Task: estimate the r2SCAN meta-GGA result for ordered CuSiAs₀.₅P₁.₅ [C2, no. 5] (remark: metallic, and in good metals electrons carry most of the heat).
Answer: bulk-to-shear modulus ratio 3.96, longitudinal elastic wave velocity (vl) 5.64 km s⁻¹, shear sound velocity 2.45 km s⁻¹, mean sound velocity vm 2.77 km s⁻¹, T_Debye 313 K and minimum lattice thermal conductivity 0.85 W/(m K)

Task: estimate the r2SCAN+rVV10 result for I4/mmm BaO2(001) on P63/mmc MoS2(0001).
Answer: W_sep 0.40 J/m2, shortest interatomic distance across the interface 2.97 Å and interfacial dipole -0.45 eV

Task: estimate the r2SCAN meta-GGA result for CaTh(BO3)2 [R-3].
Answer: conduction-band effective mass parallel to the ab plane 3.1 m_0 and electron effective mass along c 2.1 m_0

Q: What does r2SCAN+rVV10 give for GeAsS [Pnna, no. 52] (for T = 600 K)?
A: The κL along a in a single 100 nm grain is 2.3 W/(m K), the b-axis lattice thermal conductivity of a single 100 nm grain is 2.4 W/(m K) and the κL ∥ c (within one 100 nm grain) is 0.34 W/(m K).

Task: estimate the r2SCAN+rVV10 result for C32H32N2 [P-1].
Answer: 2p orbital population per C atom (occupied states) 2.8, occupied C 2p band centre relative to the VBM -5.83 eV, 1s orbital population per H atom (occupied states) 0.7, occupied H 1s band centre relative to the VBM -6.53 eV, 2p orbital population per N atom (occupied states) 3.2 and occupied N 2p band centre relative to the VBM -5.43 eV

Task: estimate the r2SCAN+rVV10 and r2SCAN result for CdZnSe2 [I-42d].
Answer: dimensionless Fröhlich coupling strength for electrons 0.376, binding energy of the electron polaron 10 meV, e⁻ polaron eff. mass 0.12 m_0, hole polaron coupling constant (Froehlich alpha) 0.898, hole polaron stabilization energy 25 meV and average LO phonon energy 28 meV

Q: What does r2SCAN meta-GGA give for Na₂Mg₂FeH₈ [Pbam, no. 55] (for T = 300 K)?
A: The cubic-to-harmonic force ratio in percent at classical thermal displacements is 20 and the percentage contribution of tunneling to thermal conductivity is 6.

Q: What does r2SCAN+rVV10 give for CsAuPuTe3 [P21/m]?
A: The 5p orbital population per Cs atom (occupied states) is 6.0, the occupied Cs 5p band centre relative to the VBM is -8.50 eV, the 5d orbital population per Au atom (occupied states) is 9.7, the occupied Au 5d band centre relative to the VBM is -3.90 eV, the 6d orbital population per Pu atom (occupied states) is 2.5 and the 5f orbital population per Pu atom (occupied states) is 5.2.